Simulation summary

Q: What does r2SCAN meta-GGA give for Sr4NaSb3O12 (P21/c, no. 14)?
A: The position of the strongest infrared absorption band is 241 1/cm, the integrated IR intensity (strongest peak) is 803 km/mol, the total infrared absorption intensity is 13571 km/mol and the highest polar LO phonon frequency is 791 1/cm.

Task: estimate the SevenNet-0 (machine-learned potential) result for Mo4Ir2PtAg (Pmm2).
Answer: shear modulus (VRH average) 56.87 GPa, isotropic Young's modulus in the Voigt–Reuss–Hill (VRH) scheme 159.8 GPa, Hill-averaged Poisson ratio 0.405, longitudinal sound velocity vl (polycrystalline) 4.980 km/s, transverse sound velocity vt of the polycrystalline aggregate 1.990 km/s and Debye temperature (elastic) 269.3 K